| formula | symmetry | method | result | observed |
|---|---|---|---|---|
| Ag2 F7 Zr1 | Cmcm | PBE0 | calculated smallest valence-to-conduction band separation at the same k-point 3.49 eV; bandgap calculated with spin–orbit coupling (SOC) 3.41 eV; volumetric mass density 4.72 g/cm3; energy above the convex hull of competing phases 69 meV atom⁻¹ | - |
| Bi3 Mg2 Sr2 | C2/m | HSE | calculated smallest valence-to-conduction band separation at the same k-point 0.56 eV; bandgap calculated with spin–orbit coupling (SOC) 0.12 eV; calculated lowest direct bandgap including spin-orbit interaction 0.12 eV | - |
| C28H36N2O4S2 | P-1 | HSE | calculated smallest valence-to-conduction band separation at the same k-point 2.98 eV; bandgap calculated with spin–orbit coupling (SOC) 2.81 eV | - |
| Cl8 Co2 K1 Pd1 | P-1 | HSE | calculated smallest valence-to-conduction band separation at the same k-point 1.45 eV | - |
| Cu1 Fe1 K1 S2 | I-4m2 | HSE | calculated smallest valence-to-conduction band separation at the same k-point 2.74 eV | - |
| Ba1 In4 Te7 | Pmn21 | HSE | calculated smallest valence-to-conduction band separation at the same k-point 1.59 eV; bandgap calculated with spin–orbit coupling (SOC) 1.37 eV | - |
| As2 Ba1 O8 Sr2 | R-3m | HSE | calculated smallest valence-to-conduction band separation at the same k-point 6.15 eV; bandgap calculated with spin–orbit coupling (SOC) 6.09 eV | - |
| Gd3BiO3 | C2/m | HSE | calculated smallest valence-to-conduction band separation at the same k-point 0.96 eV | - |
| O6 Rb1 Ta1 W1 | Imma | r2SCAN+rVV10 | calculated smallest valence-to-conduction band separation at the same k-point 3.39 eV | O6 Rb1 Ta1 W1 (Fd-3m): band gap = 3.8 eV (powder) |
| Al1 Au1 Zr1 | F-43m | r²SCAN | calculated smallest valence-to-conduction band separation at the same k-point 0.74 eV; bandgap calculated with spin–orbit coupling (SOC) 0.61 eV | - |
| Br3 K5 O2 Rb2 | I4/mmm | HSE | calculated smallest valence-to-conduction band separation at the same k-point 2.15 eV; bandgap calculated with spin–orbit coupling (SOC) 2.15 eV | - |
| Ag3 Ge2 P6 Pb1 Si2 | Fmm2 | HSE | calculated smallest valence-to-conduction band separation at the same k-point 0.98 eV | - |